First-principles data

orthorhombic As3Ba2Ti in #63
functional: r²SCAN+rVV10
density of electronic states at ε_F: 0.28 per eV per atom

PdGe (101) [Pnma]/MgGeP2 (110) [I-42d] interface
functional: r²SCAN+rVV10
minimum interfacial distance: 2.34 Å
interfacial dipole shift: -0.21 eV

orthorhombic Ge4NiPt4Ru in #38
functional: BEEF-vdW
V/N: 16.0 A^3/atom

CsBa2PuO6 in P21/c
functional: r²SCAN+U
E_hull: 0.0 meV/atom
density ρ: 6.33 g/cm3

K on BP(110)
functional: r²SCAN with HSE06 band edges
remark: this method failed a lab check: a barrier's change between two contacts on one III–V crystal; this method failed a lab check: a barrier's change between two nitrides or other such compounds on Si or Ge
electron injection barrier: 1.14 eV
hole injection barrier: 0.81 eV

tetragonal cobalt digermanide (CoGe2) in #140
functional: r2SCAN meta-GGA
B_0: 144 GPa

trigonal Cd2HgMg3Se6 in #156, at 4 GPa
functional: ωB97X
calculated direct band gap: 6.108 eV

monoclinic hafnium(IV) oxide in #14, Hf-site Ba next to Hf-site Ta
functional: HSE06 hybrid DFT
remark: the host may rearrange around Ba_Hf–Ta_Hf(+2); a lower state of Ba_Hf–Ta_Hf(+2) may be missing; the host may rearrange around Ba_Hf(+1); a lower state of Ba_Hf(+1) may be missing
pair binding energy for (Ba(Hf)-Ta(Hf))^{2+} from Ba(Hf)^{+} + Ta(Hf)^{+} (positive if bound): 0.10 eV

zinc-blende indium monophosphide in #216, P-site N next to an In vacancy
functional: HSE06 hybrid DFT
remark: N_P–v_In(+3) can rearrange into a lower defect; the host may rearrange around N_P–v_In(+3); N_P–v_In can rearrange into a lower defect
metastable triple donor level (3+/2+) above E_v: 0.59 eV
metastable triple donor level (3+/2+) below E_c: 0.76 eV

NbVNi in Imma
functional: r2SCAN meta-GGA
Nb 4d PDOS at E_F (states/eV/Nb atom): 1.09
V 3d PDOS at E_F (states/eV/V atom): 1.28
Ni 3d PDOS at E_F (states/eV/Ni atom): 0.70

LuHfTaO6 in Pc
functional: HSE06 hybrid DFT
calculated minimum direct energy gap: 5.16 eV
density ρ: 9.78 g/cm3
E_hull (compound itself excluded from the hull): 46 meV/atom

triclinic C5H14Cl4N3Sb in #2
functional: r²SCAN+rVV10
average volume of nitrogen atoms by Bader partitioning: 12.6 Å3
average volume of hydrogen atoms by Bader partitioning: 6.0 Å3
average volume of antimony atoms by Bader partitioning: 20.8 Å3
average volume of carbon atoms by Bader partitioning: 8.2 Å3
average volume of chlorine atoms by Bader partitioning: 32.4 Å3

ZrAl3/AlSb (001) interface
functional: r²SCAN with HSE06 band edges
remark: this method failed its lab check
electron injection barrier: 0.93 eV
hole injection barrier: 0.64 eV

chalcopyrite Ga0.5Al0.5P, Ga-site Pm, in the growth regime where the defect forms most readily
functional: r²SCAN with HSE06 band edges
E_f(q = +2, E_F = E_VBM): 3.28 eV
E_f(q = +1, E_F = E_VBM): 2.75 eV
E_f(q = 0, E_F = E_VBM): 2.45 eV
E_f(q = -2, E_F = E_VBM): 7.86 eV

rhombohedral Br2Hg2Sn in #166
functional: r²SCAN+rVV10
main component V_zz of the EFG tensor at Sn: 1.81 ×10²¹ V/m²
η of the EFG at Sn: 0.00
main component V_zz of the EFG tensor at Br: 2.94 ×10²¹ V/m²
η of the EFG at Br: 0.00
magnitude of e²qQ/h at the Br site: 21.9 MHz
maximum bromine nuclear quadrupole resonance (NQR) frequency: 11.0 MHz

trigonal F6NaSrV in #149
functional: r²SCAN+U
E_hull: 22 meV/atom
density ρ: 3.42 g/cm3